Q: What does r2SCAN+rVV10, harmonic, at constant volume give for GeIrSe (space group P21/c) (element: Ge)?
A: The harmonic heat capacity at 298 K by r2SCAN is 69.3 J/(mol K).

Task: estimate the PBEsol result for BaAuAs (space group P63/mmc).
Answer: lowest optical phonon at the zone centre (negative if imaginary) 51.84 cm⁻¹, mean linear thermal expansion coefficient at 300 K 14.59 10⁻⁶/K, thermal expansion coefficient across the c axis at 300 K 12.71 10⁻⁶/K, thermal expansion coefficient along the c axis at 300 K 18.34 10⁻⁶/K, mean Grüneisen parameter at 300 K 1.631 and heat capacity at constant pressure at 300 K 74.76 J/(mol K)

Q: What does PBEsol give for delafossite CuAlO2 (space group R-3m) (at p = 8 GPa)?
A: The lowest optical phonon at the zone centre (negative if imaginary) is 148.3 cm⁻¹, the mean linear thermal expansion coefficient at 300 K is 5.423 10⁻⁶/K, the thermal expansion coefficient across the c axis at 300 K is 7.875 10⁻⁶/K, the mean Grüneisen parameter at 300 K is 1.117, the heat capacity at constant pressure at 300 K is 69.00 J/(mol K) and the entropy at 298.15 K is 61.84 J/(mol K).
Measurements on CuAlO2 (R-3m) at ambient pressure find a standard entropy of 67 J/(mol K) (298 K). Measurements on CuAlO2 (delafossite, R-3m) at ambient pressure find a linear thermal expansion coefficient of 11 10⁻⁶/K (along a) and a linear thermal expansion coefficient of 11.2 10⁻⁶/K (along a, 298 to 1273 K).

Q: What does PET-OMAD-S (machine-learned potential) give for hcp Mg (space group P63/mmc)?
A: The lowest optical phonon at the zone centre (negative if imaginary) is 127.1 cm⁻¹, the mean linear thermal expansion coefficient at 300 K is 27.09 10⁻⁶/K, the thermal expansion coefficient across the c axis at 300 K is 27.73 10⁻⁶/K, the thermal expansion coefficient along the c axis at 300 K is 25.80 10⁻⁶/K, the mean Grüneisen parameter at 300 K is 1.657 and the heat capacity at constant pressure at 300 K is 24.44 J/(mol K).
Measurements on it find a linear thermal expansion coefficient of 27.1 10⁻⁶/K (hcp, 293 to 473 K), a linear thermal expansion coefficient of 27.1 10⁻⁶/K (in the basal plane, 293 K), a linear thermal expansion coefficient of 26 10⁻⁶/K (along c, 293 K), a Grüneisen parameter of 1.42 and a heat capacity of 24.62 J/(mol K) (hcp, 293 K).

Q: What does PBEsol give for L10 CuPd?
A: The mean linear thermal expansion coefficient at 300 K is 12.17 10⁻⁶/K, the mean Grüneisen parameter at 300 K is 2.188, the heat capacity at constant pressure at 300 K is 49.34 J/(mol K) and the entropy at 298.15 K is 69.58 J/(mol K).

Q: What does a learned potential, harmonic, at constant volume, on a structure that the potential relaxed and DFT didn't give for RbLa2CuTeS3 (space group Cmcm) (element: Cu)?
A: The harmonic heat capacity at 298 K by a learned potential is 189.6 J/(mol K).

Task: estimate the a learned potential, harmonic, at constant volume, on a structure that the potential relaxed and DFT didn't result for ScBSe3 (space group C2/m) (element: B).
Answer: harmonic heat capacity at 298 K by a learned potential 107.0 J/(mol K)

Task: estimate the a learned potential, harmonic, at constant volume, on a structure that the potential relaxed and DFT didn't result for ordered Rb0.5KLi0.5SO4 (space group P-3m1) (element: Li).
Answer: harmonic heat capacity at 298 K by a learned potential 123.9 J/(mol K)

Q: What does harmonic phonons (r2SCAN+U, with PBEsol+U's Born charges) give for CrO(OH) (space group Pmn21)?
A: The ratio of the lowest phonon gap's upper edge to its lower (1 if there is no gap) by r2SCAN+U is 1.6, the zero-point energy by r2SCAN+U is 135.1 meV per atom, the vibrational entropy at 298 K by r2SCAN+U is 41.2 J/(mol K) and the harmonic heat capacity at 298 K by r2SCAN+U is 54.8 J/(mol K).

Task: estimate the PBEsol, harmonic result for PtAu4 (space group I4/m) (element: Au).
Answer: ratio of the lowest phonon gap's upper edge to its lower (1 if there is no gap) by PBEsol 1, zero-point energy by PBEsol 18.4 meV per atom, vibrational entropy at 298 K by PBEsol 228.0 J/(mol K), mean frequency of Au's vibrations by PBEsol 99 cm⁻¹, mean force constant of Au by PBEsol 129 N/m and root-mean-square displacement of Au along one axis at 0 K by PBEsol 0.0321 Å

Q: What does PBEsol, quasi-harmonic to first order, at constant pressure, with the electrons' part, if any give for Tl2HgGeTe4 (space group I-42m)?
A: The heat capacity at constant pressure at 300 K by PBEsol is 204.0 J/(mol K).

Q: What does PBEsol, harmonic give for ScSb (space group P63/mmc) (element: Sc)?
A: The ratio of the lowest phonon gap's upper edge to its lower (1 if there is no gap) by PBEsol is 1.2, the zero-point energy by PBEsol is 28.5 meV per atom, the vibrational entropy at 298 K by PBEsol is 70.8 J/(mol K), the mean frequency of Sc's vibrations by PBEsol is 190 cm⁻¹, the mean force constant of Sc by PBEsol is 102 N/m and the root-mean-square displacement of Sc along one axis at 0 K by PBEsol is 0.0475 Å.